First-principles data

Compound & Space group & Functional & Result \\
\hline
α-GeSe & - & optB86b-vdW & volume of the conventional unit cell (8 atoms) 189.3 Å³ \\
SnSi$_3$O$_8$ & Cmmm & PET-MAD-S 1.6+D3(BJ) (machine-learned potential) & unit-cell volume 209.8 Å³; number of formula units Z 2 \\
Nb$_3$O$_7$F & Cmmm & PET-OMat-S (machine-learned potential) & cell volume 278.3 Å³; number of atoms in the cell 22; volume per atom 12.65 Å³ \\
rocksaline MgMoN$_2$ & - & r2SCAN meta-GGA & unit cell volume 77.20 Å³; number of atoms in the cell 8 \\